With DFT-r2SCAN, we obtain for orthorhombic SnAs$_{3}$ (Pmm2) a distance to the convex hull of 78 meV/atom, an atomization energy per atom of 2.93 eV atom⁻¹, an electronic density of states at the Fermi level N(E$_{F}$) of 0.33 per eV per atom, a Sommerfeld parameter γ from the bare DOS at E$_{F}$ of 3.08 mJ/(mol K²), a crystallographic density D$_{x}$ of 6.12 g cm⁻³ and a heat of formation with spin-orbit effects included of 0.040 eV atom⁻¹.
With PBEsol+DMFT, we obtain for cubic RuVCoGa (F$\bar{4}$3m) an electronic heat capacity coefficient of 28.828 mJ/(mol K²).
With r2SCAN+rVV10, we obtain for monoclinic Sc$_{3}$AsTe$_{3}$ (P2$_{1}$/m) a heat capacity at constant volume (50 K) of 60.2 J/(mol K), a heat capacity at constant volume (100 K) of 120.4 J/(mol K), a heat capacity at constant volume (200 K) of 157.5 J/(mol K), a heat capacity at constant volume (298 K) of 166.6 J/(mol K), a heat capacity at constant volume (600 K) of 172.2 J/(mol K) and a heat capacity at constant volume (1000 K) of 173.6 J/(mol K).
Calculations on CoPd5 (Cmmm) with DFT-r2SCAN yield a distance to the convex hull of 4 meV/atom, an atomization energy per atom of 4.22 eV atom⁻¹, an electronic density of states at the Fermi level N(E$_{F}$) of 0.79 per eV per atom, a Sommerfeld parameter γ from the bare DOS at E$_{F}$ of 11.10 mJ/(mol K²) and a crystallographic density D$_{x}$ of 11.29 g cm⁻³.
Calculations on orthorhombic Hf$_{6}$VIr$_{5}$ (Cmmm) with DFT-r2SCAN yield a distance to the convex hull of 73 meV/atom, an atomization energy per atom of 7.39 eV atom⁻¹, an electronic density of states at the Fermi level N(E$_{F}$) of 0.58 per eV per atom, a Sommerfeld parameter γ from the bare DOS at E$_{F}$ of 16.4 mJ/(mol K²), a crystallographic density D$_{x}$ of 16.7 g cm⁻³ and a heat of formation with spin-orbit effects included of -0.856 eV atom⁻¹.
With DFT-r2SCAN, we obtain for Y3Co8Ga (R3m) a distance to the convex hull of 114 meV/atom, an atomization energy per atom of 4.52 eV atom⁻¹, an electronic density of states at the Fermi level N(E$_{F}$) of 0.92 per eV per atom, a Sommerfeld parameter γ from the bare DOS at E$_{F}$ of 25.9 mJ/(mol K²) and a crystallographic density D$_{x}$ of 7.55 g cm⁻³.
With DFT-r2SCAN, we obtain for hexagonal Y$_{2}$ZnC (P6$_{3}$/mmc) a distance to the convex hull of 121 meV/atom, an atomization energy per atom of 4.65 eV atom⁻¹, an electronic density of states at the Fermi level N(E$_{F}$) of 0.20 per eV per atom, a Sommerfeld parameter γ from the bare DOS at E$_{F}$ of 1.88 mJ/(mol K²) and a crystallographic density D$_{x}$ of 5.01 g cm⁻³.
Calculations on tetragonal Ti$_{3}$PdAl$_{4}$ (P4/mmm) with DFT-r2SCAN yield a distance to the convex hull of 19 meV/atom, an atomization energy per atom of 4.63 eV atom⁻¹, an electronic density of states at the Fermi level N(E$_{F}$) of 0.62 per eV per atom, a Sommerfeld parameter γ from the bare DOS at E$_{F}$ of 11.60 mJ/(mol K²) and a crystallographic density D$_{x}$ of 4.75 g cm⁻³.
With r2SCAN+rVV10, we obtain for tetragonal BaCuTe$_{2}$ (I$\bar{4}$m2) a distance to the convex hull of 85 meV/atom, an atomization energy per atom of 3.85 eV atom⁻¹, an electronic density of states at the Fermi level N(E$_{F}$) of 0.59 per eV per atom, a Sommerfeld parameter γ from the bare DOS at E$_{F}$ of 5.52 mJ/(mol K²), a crystallographic density D$_{x}$ of 6.34 g cm⁻³ and a heat of formation with spin-orbit effects included of -1.010 eV atom⁻¹.
Calculations on tetragonal LiFe$_{2}$B$_{2}$ (I4/mmm) with PBEsol+DMFT yield an electronic heat capacity coefficient of 25.220 mJ/(mol K²).
With DFT-r2SCAN, we obtain for Y3Ni2Ag (P4/mmm) a distance to the convex hull of 43 meV/atom, an atomization energy per atom of 4.40 eV atom⁻¹, an electronic density of states at the Fermi level N(E$_{F}$) of 0.69 per eV per atom, a Sommerfeld parameter γ from the bare DOS at E$_{F}$ of 9.72 mJ/(mol K²) and a crystallographic density D$_{x}$ of 6.59 g cm⁻³.
Calculations on orthorhombic CoCu$_{3}$Ti$_{3}$Al (C222) with PBEsol+DMFT yield an electronic heat capacity coefficient of 35.888 mJ/(mol K²).
Calculations on orthorhombic Mg$_{5}$Bi (Cmmm) with DFT-r2SCAN yield a distance to the convex hull of 74 meV/atom, an atomization energy per atom of 1.87 eV atom⁻¹, an electronic density of states at the Fermi level N(E$_{F}$) of 0.39 per eV per atom, a Sommerfeld parameter γ from the bare DOS at E$_{F}$ of 5.52 mJ/(mol K²), a crystallographic density D$_{x}$ of 3.87 g cm⁻³ and a heat of formation with spin-orbit effects included of -0.045 eV atom⁻¹.
With DFT-r2SCAN, we obtain for rhombohedral YMg$_{3}$Ni$_{8}$ (R3m) a distance to the convex hull of 15 meV/atom, an atomization energy per atom of 4.11 eV atom⁻¹, an electronic density of states at the Fermi level N(E$_{F}$) of 1.01 per eV per atom, a Sommerfeld parameter γ from the bare DOS at E$_{F}$ of 28.4 mJ/(mol K²) and a crystallographic density D$_{x}$ of 6.52 g cm⁻³.
Calculations on cubic Ti$_{2}$NiAg (Fm$\bar{3}$m) with PBEsol+DMFT yield an electronic heat capacity coefficient of 22.952 mJ/(mol K²).
Calculations on orthorhombic NbSi (Pnma) with PBEsol+DMFT yield an electronic heat capacity coefficient of 2.994 mJ/(mol K²).
Calculations on orthorhombic LaY$_{3}$As$_{4}$ (Cmmm) with r2SCAN+rVV10 yield a distance to the convex hull of 18 meV/atom, an atomization energy per atom of 5.50 eV atom⁻¹, an electronic density of states at the Fermi level N(E$_{F}$) of 0.07 per eV per atom, a Sommerfeld parameter γ from the bare DOS at E$_{F}$ of 1.36 mJ/(mol K²) and a crystallographic density D$_{x}$ of 5.70 g cm⁻³.
With r2SCAN, harmonic, at constant volume, we obtain for orthorhombic LiV$_{2}$N$_{3}$ (Cmcm) a molar heat capacity at constant volume at 298 K (harmonic, r²SCAN) of 108.0 J/(mol K).
Calculations on trigonal Y$_{3}$P$_{2}$Se (P$\bar{3}$m1) with DFT-r2SCAN yield a distance to the convex hull of 0.0 meV/atom, an atomization energy per atom of 5.62 eV atom⁻¹, an electronic density of states at the Fermi level N(E$_{F}$) of 0.21 per eV per atom, a Sommerfeld parameter γ from the bare DOS at E$_{F}$ of 2.94 mJ/(mol K²) and a crystallographic density D$_{x}$ of 4.84 g cm⁻³.
Calculations on monoclinic Cr$_{3}$Mo$_{3}$N$_{5}$ (Cm) with r2SCAN, harmonic yield a band-edge frequency ratio f$_{upper}$/f$_{lower}$ of the first phononic bandgap calculated with r2SCAN (1 if no gap exists) of 1, a r2SCAN zero-point vibrational energy of 69.3 meV/atom and a r2SCAN vibrational entropy at 298 K of 182 J/(mol K).
Calculations on tetragonal Y$_{2}$Co$_{4}$Si$_{3}$P (P4mm) with DFT-r2SCAN yield a distance to the convex hull of 9 meV/atom, an atomization energy per atom of 5.29 eV atom⁻¹, an electronic density of states at the Fermi level N(E$_{F}$) of 0.44 per eV per atom, a Sommerfeld parameter γ from the bare DOS at E$_{F}$ of 10.4 mJ/(mol K²) and a crystallographic density D$_{x}$ of 6.15 g cm⁻³.
Calculations on Co2C (Pbcn) (on the lattice of Co2N) with PBEsol+DMFT yield an electronic heat capacity coefficient of 11.004 mJ/(mol K²).
Calculations on orthorhombic La$_{3}$ZnGe$_{2}$ (Pnma) with DFT-r2SCAN yield a distance to the convex hull of 54 meV/atom, an atomization energy per atom of 4.29 eV atom⁻¹, an electronic density of states at the Fermi level N(E$_{F}$) of 0.48 per eV per atom, a Sommerfeld parameter γ from the bare DOS at E$_{F}$ of 6.78 mJ/(mol K²) and a crystallographic density D$_{x}$ of 6.36 g cm⁻³.
With DFT-PBEsol, we obtain for rhombohedral PdAl (R$\bar{3}$m) a mean coefficient of linear thermal expansion at room temperature of 13.31 ppm/°C, a Grüneisen γ(300 K) of 2.490, a constant-pressure heat capacity at room temperature of 48.04 J/(mol K) and a 298.15 K entropy of 65.90 J/(mol K).